Simulation summary

r²SCAN+rVV10 run on Ba2YAlS5 (Cmc21), at 300 K finished: size of cubic forces relative to harmonic forces in per cent for classical thermal motion = 19, 100 × τ_4ph⁻¹/τ_total⁻¹ for heat-carrying modes = 7, percentage of κ_lat carried by phonon coherences = 4
r²SCAN+U run on BiFe2ScO6 (R3), at 600 K finished: size of cubic forces relative to harmonic forces in per cent for classical thermal motion = 22, 100 × τ_4ph⁻¹/τ_total⁻¹ for heat-carrying modes = 14, percentage of κ_lat carried by phonon coherences = 35
r²SCAN+rVV10 run on MnAl2Te4 (I-4), at 600 K finished: size of cubic forces relative to harmonic forces in per cent for classical thermal motion = 27, 100 × τ_4ph⁻¹/τ_total⁻¹ for heat-carrying modes = 17, percentage of κ_lat carried by phonon coherences = 3
r2SCAN meta-GGA run on berlinite-type GaPO4, at 300 K finished: size of cubic forces relative to harmonic forces in per cent for classical thermal motion = 14
r2SCAN meta-GGA run on Al2O3 (Pna21), at 600 K finished: size of cubic forces relative to harmonic forces in per cent for classical thermal motion = 16, 100 × τ_4ph⁻¹/τ_total⁻¹ for heat-carrying modes = 16, percentage of κ_lat carried by phonon coherences = 35
r2SCAN meta-GGA run on SnSiF6 (C2/c), at 300 K finished: size of cubic forces relative to harmonic forces in per cent for classical thermal motion = 15, 100 × τ_4ph⁻¹/τ_total⁻¹ for heat-carrying modes = 27, percentage of κ_lat carried by phonon coherences = 29
r²SCAN+rVV10 run on OsO3F2 (P21/c), at 300 K finished: size of cubic forces relative to harmonic forces in per cent for classical thermal motion = 13, 100 × τ_4ph⁻¹/τ_total⁻¹ for heat-carrying modes = 16, percentage of κ_lat carried by phonon coherences = 16
r2SCAN meta-GGA run on Ca6ZrO8 (Fm-3m), at 300 K finished: size of cubic forces relative to harmonic forces in per cent for classical thermal motion = 15, 100 × τ_4ph⁻¹/τ_total⁻¹ for heat-carrying modes = 4, percentage of κ_lat carried by phonon coherences = 6
r²SCAN+U run on Co2O3 (Pbca), at 600 K finished: size of cubic forces relative to harmonic forces in per cent for classical thermal motion = 15, 100 × τ_4ph⁻¹/τ_total⁻¹ for heat-carrying modes = 2, percentage of κ_lat carried by phonon coherences = 5
r2SCAN meta-GGA run on B-Ta2O5, at 300 K finished: size of cubic forces relative to harmonic forces in per cent for classical thermal motion = 14, 100 × τ_4ph⁻¹/τ_total⁻¹ for heat-carrying modes = 5, percentage of κ_lat carried by phonon coherences = 5
r2SCAN meta-GGA run on LaSi3N5 (P212121), at 300 K finished: size of cubic forces relative to harmonic forces in per cent for classical thermal motion = 12, 100 × τ_4ph⁻¹/τ_total⁻¹ for heat-carrying modes = 5, percentage of κ_lat carried by phonon coherences = 7
r²SCAN+U run on Ca2MnInO5 (P21), at 300 K finished: size of cubic forces relative to harmonic forces in per cent for classical thermal motion = 17, 100 × τ_4ph⁻¹/τ_total⁻¹ for heat-carrying modes = 14, percentage of κ_lat carried by phonon coherences = 20
r2SCAN meta-GGA run on BaGe7P12 (R-3), at 300 K finished: size of cubic forces relative to harmonic forces in per cent for classical thermal motion = 16, 100 × τ_4ph⁻¹/τ_total⁻¹ for heat-carrying modes = 10, percentage of κ_lat carried by phonon coherences = 4
r2SCAN meta-GGA run on Hf3O3N2 (Cmcm), at 600 K finished: size of cubic forces relative to harmonic forces in per cent for classical thermal motion = 17, 100 × τ_4ph⁻¹/τ_total⁻¹ for heat-carrying modes = 9, percentage of κ_lat carried by phonon coherences = 7
r2SCAN meta-GGA run on Ca2YBiO6 (R3), at 600 K finished: size of cubic forces relative to harmonic forces in per cent for classical thermal motion = 23, 100 × τ_4ph⁻¹/τ_total⁻¹ for heat-carrying modes = 6, percentage of κ_lat carried by phonon coherences = 12
r2SCAN meta-GGA run on ZnTiNb2O8 (P2), at 300 K finished: size of cubic forces relative to harmonic forces in per cent for classical thermal motion = 15, 100 × τ_4ph⁻¹/τ_total⁻¹ for heat-carrying modes = 12, percentage of κ_lat carried by phonon coherences = 21
r2SCAN meta-GGA run on Na2SnTeO6 (P21/c), at 300 K finished: size of cubic forces relative to harmonic forces in per cent for classical thermal motion = 15, 100 × τ_4ph⁻¹/τ_total⁻¹ for heat-carrying modes = 14, percentage of κ_lat carried by phonon coherences = 9
r2SCAN meta-GGA run on Cd2SnGeP4 (I-4), at 300 K finished: size of cubic forces relative to harmonic forces in per cent for classical thermal motion = 17, 100 × τ_4ph⁻¹/τ_total⁻¹ for heat-carrying modes = 14, percentage of κ_lat carried by phonon coherences = 0.00
r2SCAN meta-GGA run on CuAl2-type FeGe2, at 600 K finished: size of cubic forces relative to harmonic forces in per cent for classical thermal motion = 26, 100 × τ_4ph⁻¹/τ_total⁻¹ for heat-carrying modes = 14, percentage of κ_lat carried by phonon coherences = 5
r2SCAN meta-GGA run on Bi2(SeO3)3 (P21/c), at 300 K finished: size of cubic forces relative to harmonic forces in per cent for classical thermal motion = 15, 100 × τ_4ph⁻¹/τ_total⁻¹ for heat-carrying modes = 15, percentage of κ_lat carried by phonon coherences = 37
r²SCAN+rVV10 run on RbGdSe2 (R-3m), at 300 K finished: size of cubic forces relative to harmonic forces in per cent for classical thermal motion = 21, 100 × τ_4ph⁻¹/τ_total⁻¹ for heat-carrying modes = 9, percentage of κ_lat carried by phonon coherences = 2
r²SCAN+rVV10 run on HgI2-type ZnCl2, at 300 K finished: size of cubic forces relative to harmonic forces in per cent for classical thermal motion = 24, 100 × τ_4ph⁻¹/τ_total⁻¹ for heat-carrying modes = 31, percentage of κ_lat carried by phonon coherences = 4
r2SCAN meta-GGA run on Mg3Al14O24 (Cm), at 600 K finished: size of cubic forces relative to harmonic forces in per cent for classical thermal motion = 17, 100 × τ_4ph⁻¹/τ_total⁻¹ for heat-carrying modes = 5, percentage of κ_lat carried by phonon coherences = 17
r²SCAN+rVV10 run on La3Au3Sb4 (I-43d), at 300 K finished: size of cubic forces relative to harmonic forces in per cent for classical thermal motion = 19, 100 × τ_4ph⁻¹/τ_total⁻¹ for heat-carrying modes = 4
r2SCAN meta-GGA run on Na2Se2O7 (P-1), at 300 K finished: size of cubic forces relative to harmonic forces in per cent for classical thermal motion = 17
r2SCAN meta-GGA run on alpha-AgF2, at 300 K finished: size of cubic forces relative to harmonic forces in per cent for classical thermal motion = 25, 100 × τ_4ph⁻¹/τ_total⁻¹ for heat-carrying modes = 14, percentage of κ_lat carried by phonon coherences = 10
r2SCAN meta-GGA run on LaPaN2Te (I4mm), at 300 K finished: size of cubic forces relative to harmonic forces in per cent for classical thermal motion = 13, 100 × τ_4ph⁻¹/τ_total⁻¹ for heat-carrying modes = 11, percentage of κ_lat carried by phonon coherences = 1